First-principles data

Task: estimate the DFT-r2SCAN result for W2Ir2C [#194].
Answer: formation enthalpy -0.2 eV per atom

Task: estimate the PBEsol+D3(BJ) result for AgBGeO4 [#82].
Answer: theoretical VBM–CBM gap 1.5 eV

Task: estimate the rVV10 result for a neutral Te-on-Sb antisite (TeSb) (site 3 of 3) in Sb3AsTe3 [#12] (42-atom cell).
Answer: DOS near E_F (about ±0.4 eV) 0.311 states/eV per atom

Task: estimate the DFT-r2SCAN result for Hg2Sn2As3Sb [#5].
Answer: mean atomic volume 30 Å3/atom

Task: estimate the DFT-HSE06 result for ZnAl4As4S [R3m] (-1.2% biaxial strain in the (0001) plane).
Answer: a-axis length 3.946 Å, c 48.98 Å, ρ 3.810 g cm⁻³, mean NN distance 2.396 Å, shortest bond length from Zn to its first coordination sphere 2.415 Å and maximum first-shell bond length around zinc 2.436 Å

Q: What does r2SCAN+rVV10 give for C8H7CuF3N4O4S [Cc]?
A: The occupation n_2p per N atom is 3.3, the barycentre of the filled part of the N 2p band referenced to the valence band edge E_v is -5.29 eV, the occupation n_1s per H atom is 0.6, the barycentre of the filled part of the H 1s band referenced to the valence band edge E_v is -6.87 eV, the occupation n_3p per S atom is 1.4 and the barycentre of the filled part of the S 3p band referenced to the valence band edge E_v is -6.86 eV.

Task: estimate the DFT-HSE06 result for the (101) surface of ZnGa2GeN4 [I-42m] (ending in half a plane of Zn over N, from the bulk band edges).
Answer: CBM depth below vacuum 3.5 eV

Task: estimate the DFT-r2SCAN result for BaSc2S4 [Cmcm].
Answer: shortest Sc–S bond length 2.52 Å and shortest Ba–S bond length 3.06 Å